First-principles data

DFT (r2SCAN) gives CsFe4S4I (space group No. 65) a magnetic moment of 0.00 μB per formula unit.